Sc2SnSb (R-3m) by HISS -> volume of the conventional unit cell (hexagonal axes, Z = 3) 303.6 Å³
Hf3Al3C (Fd-3m, cubic) by r2SCAN meta-GGA -> cell volume V (Z = 16) 1835 Å³